DFT results

When P on S's site in PtS2 (R-3m) is calculated with HSE06, the (+/0) level relative to the valence band maximum is 0.18 eV, the (+/0) level's depth below the conduction band minimum is 1.58 eV, the (0/-) level relative to the valence band maximum is 0.82 eV and the (0/-) level's depth below the conduction band minimum is 0.94 eV.

When MgGa2SiN4 (Pmn21) is calculated with r2SCAN, the atomic volume is 11.0 A^3/atom.

When oxygen difluoride (Aea2) is calculated with r2SCAN0, the net magnetization is 0.00 μB/atom.

We ran r2SCAN+SOC on holes in the valence band of O7Sc2Ti2 (C2/m) and found that its Seebeck coefficient S at T = 300 K and doping concentration 1e+18 cm⁻³ is 699 μV/K, its Seebeck coefficient S at T = 300 K and doping concentration 1e+19 cm⁻³ is 501 μV/K, its Seebeck coefficient S at T = 300 K and doping concentration 1e+20 cm⁻³ is 307 μV/K and its Seebeck coefficient S at T = 300 K and doping concentration 1e+21 cm⁻³ is 137 μV/K.

We ran r2SCAN on La2Rh2Sn (C2/c) and found that its interband contribution to ε_2 at 3 eV is 18 and its interband contribution to ε_2 at 5 eV is 7.6.

We ran r2SCAN+rVV10 on Pm2Rb3ScTe6 (C2/m) (remark: 4f levels left out) and found that its energy above hull (E_hull) is 11 meV atom⁻¹ and its volumetric mass density is 5.10 g/cc.

We ran HSE06 on YbTcSi2O7 (C2) and found that its calculated E_gap is 1.03 eV.

We ran r2SCAN on the Se4Yb2Zn (210) surface (Fd-3m) and found that its E_surf is 0.54 J/m².

We ran r2SCAN on Cm(CO3)F (P-62m) and found that its effective hole mass along the crystallographic c axis is 1.3 mₑ.

When holes in the valence band of AgCs2S4Ta (Fddd) is calculated with r2SCAN+SOC, the Seebeck coefficient S at T = 900 K and doping concentration 1e+18 cm⁻³ is 789 μV/K, the Seebeck coefficient S at T = 900 K and doping concentration 1e+19 cm⁻³ is 590 μV/K, the Seebeck coefficient S at T = 900 K and doping concentration 1e+20 cm⁻³ is 392 μV/K and the Seebeck coefficient S at T = 900 K and doping concentration 1e+21 cm⁻³ is 195 μV/K.

We ran r2SCAN+rVV10 shifted to the HSE06 gap on Cl8HfZn2 (C2/m) and found that its direct absorption onset at α = 1 μm⁻¹ is 5.21 eV, its calculated absorption threshold measured from the band-gap energy is 0.40 eV, its direct absorption onset at α = 10 μm⁻¹ is 5.56 eV, its α_direct at λ = 589 nm is 0.00 per μm and its ideal PCE at 0.5 μm absorber thickness (direct transitions only) is 0.0 %.

When Ag2Cl6CsSb (R3) is calculated with r2SCAN+rVV10, the V_zz at the Cs nucleus is 5.27 ×10²¹ V/m², the EFG asymmetry parameter η at the Cs site is 0.00, the Cs NQCC (absolute value) is 0.437 MHz, the highest ν_NQR(Cs) is 0.094 MHz, the V_zz at the Sb nucleus is -5.80 ×10²¹ V/m² and the EFG asymmetry parameter η at the Sb site is 0.00.

We ran r2SCAN on Ag2Mg3Rh (P4/mmm) and found that its V_zz at the Rh nucleus is 3.65 ×10²¹ V/m², its EFG asymmetry parameter η at the Rh site is 0.00, its V_zz at the Ag nucleus is -1.47 ×10²¹ V/m² and its EFG asymmetry parameter η at the Ag site is 0.00.

We ran r2SCAN with HSE06 band edges on a Se-on-N antisite in NOSe2Tb3 (C2/m) (remark: further charges may be stable; 4f levels left out) and found that its (+/0) level relative to the valence band maximum is 2.88 eV and its (+/0) level's depth below the conduction band minimum is 0.06 eV.

When HgMgMn2Te4 (R3m) is calculated with HSE06 (remark: not the ground state), the net magnetization is 1.25 μB/atom.

We ran HSE06 on S2Te4W3 (P3m1) (remark: doubtful: it includes the strain energy of another functional's geometry) and found that its enthalpy of formation is -0.28 eV/atom.

We ran r2SCAN+rVV10 on IrSe2TeY4 (P2/m) and found that its elastic modulus c44 is 50.7 GPa, its elastic modulus c55 is 40.9 GPa, its elastic modulus c66 is 41.8 GPa, its elastic modulus c15 is -7.4 GPa, its elastic modulus c25 is 16.5 GPa and its elastic modulus c35 is 6.2 GPa.

When a Si-on-Mg antisite in chalcopyrite magnesium silicon arsenide is calculated with r2SCAN with HSE06 band edges, the unpaired electron number in the q = +2 state is 0.00, the unpaired electron number in the q = +1 state is 1 and the unpaired electron number in the q = 0 state is 0.00.

When indium arsenide (110) with a protactinium nitride (110) overlayer is calculated with r2SCAN+rVV10, the smallest cross-interface atomic separation is 2.94 angstrom and the interface dipole barrier is -1.68 eV.

We ran PBEsol on CdCu2S4Si (Ama2) and found that its calculated E_gap is 0.00 eV. As measured, CdCu2S4Si (orthorhombic, Pmn21) has a band gap of 2.45 eV.

We ran r2SCAN on Ba3Sr3ZnIn2 (P-62m) and found that its spontaneous magnetization is 0.054 T and its spin polarization P at the Fermi energy is -55 %.

We ran HSE06+SOC on electrons in KB5O6(OH)4·2H2O (Aea2) and found that its (PF/τ)_max (300 K) is 3.2 ×10¹⁰ W/(m K² s), its (PF/τ)_max (600 K) is 9.1 ×10¹⁰ W/(m K² s) and its (PF/τ)_max (900 K) is 16 ×10¹⁰ W/(m K² s).

We ran r2SCAN on Mg3Sn7 (C2/m) and found that its elastic modulus c46 is 3.5 GPa.

We ran r2SCAN+rVV10 on lead selenide (100) with a thallium hexachloroplatinate (100) overlayer and found that its separation work is 0.24 J/m², its smallest cross-interface atomic separation is 3.43 angstrom and its interface dipole barrier is 0.14 eV.

We ran r2SCAN on Al3BaGe (I4mm) and found that its ρλ along the worst axis is 27.7 ×10⁻¹⁶ Ω m².

When CuAlSiSe4 (I-4) is calculated with r2SCAN, the c_v at 298 K is 0.364 J g⁻¹ K⁻¹.

We ran r2SCAN on Ir2LaRh (R-3m) and found that its Rh–Ir nearest-neighbor distance is 2.62 angstrom, its La–Rh nearest-neighbor distance is 3.09 angstrom and its La–Ir nearest-neighbor distance is 3.10 angstrom.

We ran r2SCAN on Al2Cu9Nd (I41/amd) and found that its abs. cross section per particle volume (small sphere in water, 400–700 nm) is 24 μm²/μm³ and its abs. cross section per particle volume (small sphere in water, 700–1350 nm) is 2.5 μm²/μm³.

When CB electrons in MgPTe3 (C2/m) is calculated with r2SCAN+SOC (remark: The undoped crystal's own electrons and holes change the coefficient by 10 μV/K or more up to 10¹⁸ per cm³ at 900 K, and the second set's often at heavier doping and lower temperature too. Those values hang on the gap, and on giving electrons and holes the same relaxation time. r2SCAN usually makes a gap too narrow. HSE06 gives these bands a gap of 1.44 eV), the (PF/τ)_max (300 K) is 9.3 ×10¹⁰ W/(m K² s), the (PF/τ)_max (600 K) is 27 ×10¹⁰ W/(m K² s) and the (PF/τ)_max (900 K) is 44 ×10¹⁰ W/(m K² s).

We ran r2SCAN on Ga4Ti2Zr (I4/mmm) and found that its pressure derivative of the highest mode frequency is 4.8 cm-1/GPa, its mode Grüneisen parameter of the highest-frequency phonon is 1.77, its minimum Grüneisen coefficient of vibrational modes with wavenumbers of at least 50 cm-1 is 1.3 and its bulk modulus is 122 GPa.

We ran strained cells' levels (r2SCAN, without spin-orbit coupling) on silicon ditelluride (P21/c) (temperature: 900, bands: hse06, carriers: electrons, doping: 19) and found that its CBM deformation potential E_def is 1.2 eV.

We ran r2SCAN+rVV10 on K4PuS8U3 (R-3m) and found that its atomic volume is 26.6 A^3/atom.